According to GGA-PBEsol, Pd₆Ge₂Si [P6̄] has a lowest q = 0 optical phonon frequency ν_opt (minus sign if imaginary) of 39.53 cm^-1, a basal-plane resistivity due to electron-phonon scattering at 300 K of 23.16 μΩ-cm, a phonon contribution to the c-axis resistivity at 300 K of 18.95 μΩ-cm, a λep of 0.323 and a mean free path of electrons at 300 K of 9.289 nm.

According to r²SCAN, Y₃AlC [Pm3̄m] (remark: doubtful: differences from other cells or methods may come from unequal k-meshes, smearings or other settings) has a lowest q = 0 optical phonon frequency ν_opt (minus sign if imaginary) of 109.1 cm^-1.

According to GGA-PBEsol, W₂MoGeC₄ [P3m1] has a lowest q = 0 optical phonon frequency ν_opt (minus sign if imaginary) of 45.67 cm^-1.

At the HSE level, Fr₃CsBr₄F₄ [Amm2] shows a lowest q = 0 optical phonon frequency ν_opt (minus sign if imaginary) of 29.02 cm^-1.

According to MACE-MPA-0 (machine-learned potential), Nb₄W [I4/m] (biaxially strained by -0.75% in the (001) plane) has a lowest q = 0 optical phonon frequency ν_opt (minus sign if imaginary) of 131.9 cm^-1.

At the r²SCAN level, Fe₂Ni₃Cu [P4/mmm] shows a lowest q = 0 optical phonon frequency ν_opt (minus sign if imaginary) of 105.0 cm^-1.

At the vdW-DF-cx level, alpha-nitrogen [Pa3̄] (under 3 GPa pressure) (remark: doubtful: the result may have an error that comes from the set-up or the analysis) shows a lowest q = 0 optical phonon frequency ν_opt (minus sign if imaginary) of 84.09 cm^-1.

At the PET-MAD-S 1.6 (machine-learned potential) level, AlB2-type tantalum diboride (+3.6% axial strain in the [112̄0] direction) shows a lowest q = 0 optical phonon frequency ν_opt (minus sign if imaginary) of 379.8 cm^-1.